Calculated properties

According to r²SCAN+rVV10, Ba3Ta2S8 (R-3m) has an average QTAIM atomic volume of Ba of 27.4 Å³, an average QTAIM atomic volume of Ta of 14.2 Å³ and an average QTAIM atomic volume of S of 31.3 Å³.
According to DFT (r2SCAN), La2FeAuN (P4/mmm) has an average QTAIM atomic volume of La of 21.7 Å³, an average QTAIM atomic volume of Fe of 17.0 Å³, an average QTAIM atomic volume of Au of 31.1 Å³ and an average QTAIM atomic volume of N of 13.0 Å³.
At the r²SCAN+rVV10 level, EuLa2Ge2S8 (Cc) shows an average QTAIM atomic volume of La of 21.3 Å³, an average QTAIM atomic volume of Eu of 21.0 Å³, an average QTAIM atomic volume of Ge of 12.0 Å³ and an average QTAIM atomic volume of S of 29.0 Å³.
At the r²SCAN+rVV10 level, C15H13N3O5SZn (P-1) shows an average QTAIM atomic volume of N of 13.3 Å³, an average QTAIM atomic volume of H of 5.2 Å³, an average QTAIM atomic volume of Zn of 10.5 Å³, an average QTAIM atomic volume of C of 10.0 Å³, an average QTAIM atomic volume of O of 17.2 Å³ and an average QTAIM atomic volume of S of 3.5 Å³.